Simulation summary

FeGe₂Ni₉ (P4/mmm, #123) | DFT (r2SCAN) | local magnetic moment on Fe 3.24 μB
GaNi₂Zn (P4/mmm, #123) | DFT (r2SCAN) | elastic stiffness constant C11 178 GPa | elastic stiffness constant C12 172 GPa | elastic stiffness constant C13 167 GPa | elastic stiffness constant C33 184 GPa | elastic stiffness constant C44 112 GPa | elastic stiffness constant C66 114 GPa
TiNbSbO6 (P1) | DFT (r2SCAN) | formation energy per atom -2.60 eV atom⁻¹
B₃₂Lu₅Re₂Th₃V₅W (Pm, #6) | DFT (r2SCAN) | mass density 9.13 g/cm^3 | energy relative to the most stable decomposition products 30 meV per atom | cohesive energy 6.63 eV atom⁻¹ | total DOS at the Fermi energy 0.04 per eV per atom
brownmillerite Ba₂In₂O₅, tin atom occupying an indium lattice site, 4a (0, 0, 0.5), allowed μi giving the lowest defect ΔHf | r2SCAN with HSE06 band edges (remark: further charges may be stable) | formation energy ΔEf with the Fermi level at the center of the bandgap -0.28 eV
FeMnPdRh (I4̄m2, #119), under an applied pressure of 9 GPa | DFT (PBEsol) | length of lattice vector a 3.791 Å | c 7.017 Å | mass density 10.54 g/cm^3 | mean distance to the closest neighbouring atom 2.583 Å | shortest center-to-vertex distance in the Pd coordination polyhedron 2.583 Å | longest Pd bond length in the first coordination shell 2.681 Å
CoIn2Te4 (I-42m) | r2SCAN+rVV10 | average Bader volume of Co 16.6 Å3 | average Bader volume of In 24.4 Å3 | average Bader volume of Te 41.6 Å3
MgHgSi2As4 (I-4) | DFT (r2SCAN) (remark: signs depend on the cell's orientation) | lattice contribution to the linear electro-optic coefficient r63 -0.59 pm/V | lattice contribution to the linear electro-optic coefficient r41 -0.06 pm/V | lattice contribution to the linear electro-optic coefficient r51 0.00 pm/V | lattice contribution to the linear electro-optic coefficient r13 -0.10 pm/V